Within r²SCAN, orthorhombic ordered Hg0.5Zn0.5S [Pmn2_1] is found to have a B/G of 2.88, a longitudinal elastic wave velocity (v_l) of 4.00 km/s, a transverse sound velocity of 1.95 km/s, a Debye-averaged speed of sound of 2.19 km/s, a Debye temperature T_D of 231 K and a κ_min of 0.55 W/mK.
Within r²SCAN, monoclinic ZnSrAs2O7 [P2_1/c] (at 600 K) is found to have a lattice thermal conductivity along the a axis within a single 100 nm grain of 1.3 W/mK, an intragrain lattice thermal conductivity along b for a grain size of 100 nm of 1.3 W/mK and a lattice thermal conductivity along the c axis within a single 100 nm grain of 1.2 W/mK.